DFT results

## La₄BiAs₂Te (Cmmm, #65)
r2SCAN meta-GGA results
cell volume V (Z = 2): 522.3 Å³

## Cs₂GdErTe₄ (P3̄m1, #164)
r²SCAN+rVV10 results
cell volume (Z = 1): 309.6 Å³

## LaMgCu (Pmma, #51)
r2SCAN meta-GGA results
cell volume V (18 atoms): 435.4 Å³

## B2 CsCl
DFT (PBE) results
unit-cell volume (Z = 1): 74.08 Å³

## ordered In₀.₈₇₅Al₀.₁₂₅P₀.₃₇₅Sb₀.₆₂₅ (P3m1, #156)
PET-OMat-S (machine-learned potential) results
cell volume V: 509.1 Å³
number of atoms in the cell: 16

## Hf₂CoMg (F4̄3m, #216)
BEEF-vdW results
cell volume V (Z = 4): 293.3 Å³

## FeAs2O6 (Pmna)
PBE+U results
cell volume V: 317.2 Å³
number of atoms in the cell: 18
volume per atom: 17.62 Å³

## Mg₃Zn₃Ga₂ (Cmcm, #63)
PET-OMAD-S (machine-learned potential) results
unit-cell volume: 568.4 Å³
number of formula units Z: 4